Simulation summary

Formula	Symmetry	Functional	Result
MgCd2O3	Cc, #9	r2SCAN	Fröhlich α (electrons) 0.774; Eb (electron polaron) 47 meV; electron-polaron mass m_pol 0.25 m0; hole Fröhlich parameter αh 2.51; polaron binding energy for holes 158 meV; polaron-renormalized hole effective mass 4.1 m0
rock-salt PbSe	Fm-3m	r²SCAN+rVV10 and r²SCAN	Fröhlich α (electrons) 0.537; Eb (electron polaron) 9.9 meV; electron-polaron mass m_pol 0.16 m0; hole Fröhlich parameter αh 0.507; polaron binding energy for holes 9.4 meV; polaron-renormalized hole effective mass 0.14 m0
Y2O3	R-3c, #167	r2SCAN	Fröhlich α (electrons) 1.95; Eb (electron polaron) 148 meV; electron-polaron mass m_pol 0.81 m0; effective longitudinal optical phonon frequency 74 meV
BiMg2GaO6	R3	r2SCAN	Fröhlich α (electrons) 1.22; Eb (electron polaron) 86 meV; electron-polaron mass m_pol 0.47 m0; effective longitudinal optical phonon frequency 70 meV
InAlSe3	Cmc21, #36	r²SCAN+rVV10 and r²SCAN	Fröhlich α (electrons) 0.622; Eb (electron polaron) 17 meV; electron-polaron mass m_pol 0.23 m0; hole Fröhlich parameter αh 1.31; polaron binding energy for holes 36 meV; polaron-renormalized hole effective mass 0.97 m0
anti-Ruddlesden-Popper Ca4Sb2O	I4/mmm	r²SCAN+rVV10 and r²SCAN	Fröhlich α (electrons) 1.01; Eb (electron polaron) 29 meV; electron-polaron mass m_pol 0.30 m0; hole Fröhlich parameter αh 1.16; polaron binding energy for holes 33 meV; polaron-renormalized hole effective mass 0.48 m0
Ag3BO3	R-3c	r2SCAN	Fröhlich α (electrons) 1.96; Eb (electron polaron) 56 meV; electron-polaron mass m_pol 0.84 m0; effective longitudinal optical phonon frequency 28 meV
LaBiCu2O2S2	P4mm, #99	r2SCAN	Fröhlich α (electrons) 1.03; Eb (electron polaron) 37 meV; electron-polaron mass m_pol 0.37 m0; hole Fröhlich parameter αh 2.84; polaron binding energy for holes 104 meV
Sn2SeS	Pmn21	r²SCAN+rVV10 and r²SCAN	Fröhlich α (electrons) 0.454; Eb (electron polaron) 12 meV; electron-polaron mass m_pol 0.27 m0; hole Fröhlich parameter αh 0.589; polaron binding energy for holes 16 meV; polaron-renormalized hole effective mass 0.40 m0
NaN3	C2/m	r2SCAN	Fröhlich α (electrons) 4.73; Eb (electron polaron) 197 meV; hole Fröhlich parameter αh 7.00; effective longitudinal optical phonon frequency 40 meV
BaSr2Sb2	P-3m1, #164	r²SCAN+rVV10 and r²SCAN	Fröhlich α (electrons) 1.55; Eb (electron polaron) 26 meV; electron-polaron mass m_pol 0.81 m0; hole Fröhlich parameter αh 2.02; polaron binding energy for holes 35 meV; polaron-renormalized hole effective mass 1.4 m0
SrBi2O4	I41, #80	r2SCAN	Fröhlich α (electrons) 2.88; Eb (electron polaron) 143 meV; hole Fröhlich parameter αh 4.61; polaron binding energy for holes 235 meV; effective longitudinal optical phonon frequency 47 meV
BeSe	P42/mnm, #136	r2SCAN	Fröhlich α (electrons) 0.476; Eb (electron polaron) 33 meV; electron-polaron mass m_pol 0.49 m0; hole Fröhlich parameter αh 0.666; polaron binding energy for holes 47 meV; polaron-renormalized hole effective mass 0.85 m0
Al2SiS	I-42d	r2SCAN	Fröhlich α (electrons) 0.321; Eb (electron polaron) 16 meV; electron-polaron mass m_pol 0.41 m0; hole Fröhlich parameter αh 0.426; polaron binding energy for holes 21 meV; polaron-renormalized hole effective mass 0.68 m0
Bi(SO3)F	P21/m, #11	r2SCAN	Fröhlich α (electrons) 4.50; Eb (electron polaron) 254 meV; hole Fröhlich parameter αh 6.69; effective longitudinal optical phonon frequency 52 meV
AlGeSe	R-3m, #166	r²SCAN+rVV10 and r²SCAN	Fröhlich α (electrons) 0.321; Eb (electron polaron) 13 meV; electron-polaron mass m_pol 0.58 m0
ZnPdPt2O6	Cmmm	r2SCAN	Fröhlich α (electrons) 1.09; Eb (electron polaron) 36 meV; electron-polaron mass m_pol 2.1 m0; hole Fröhlich parameter αh 1.22; polaron binding energy for holes 39 meV; polaron-renormalized hole effective mass 1.7 m0
K4BeAs2	R-3m, #166	r²SCAN+rVV10 and r²SCAN	Fröhlich α (electrons) 1.53; Eb (electron polaron) 30 meV; electron-polaron mass m_pol 0.38 m0; hole Fröhlich parameter αh 6.75; effective longitudinal optical phonon frequency 19 meV
half-Heusler VRuSb	-	r2SCAN	Fröhlich α (electrons) 0.240; Eb (electron polaron) 8.9 meV; electron-polaron mass m_pol 0.57 m0; hole Fröhlich parameter αh 0.295; polaron binding energy for holes 11 meV; polaron-renormalized hole effective mass 0.90 m0
GaP	P42/mnm	r2SCAN	Fröhlich α (electrons) 0.177; Eb (electron polaron) 8.5 meV; electron-polaron mass m_pol 0.28 m0; hole Fröhlich parameter αh 0.263; polaron binding energy for holes 13 meV; polaron-renormalized hole effective mass 0.68 m0
Ca4BiPO	I4mm, #107	r2SCAN	Fröhlich α (electrons) 0.989; Eb (electron polaron) 33 meV; electron-polaron mass m_pol 0.35 m0; hole Fröhlich parameter αh 1.26; polaron binding energy for holes 42 meV; polaron-renormalized hole effective mass 0.61 m0
LaMgON	Pca21, #29	r2SCAN	Fröhlich α (electrons) 2.60; Eb (electron polaron) 166 meV; hole Fröhlich parameter αh 2.39; polaron binding energy for holes 151 meV; effective longitudinal optical phonon frequency 60 meV
Ca3In2P4	Pnnm, #58	r2SCAN	Fröhlich α (electrons) 0.967; Eb (electron polaron) 30 meV; electron-polaron mass m_pol 0.48 m0; hole Fröhlich parameter αh 0.730; polaron binding energy for holes 24 meV; polaron-renormalized hole effective mass 0.36 m0
BaNb2F12	P1, #1	r2SCAN	Fröhlich α (electrons) 32.0; hole Fröhlich parameter αh 28.9; effective longitudinal optical phonon frequency 39 meV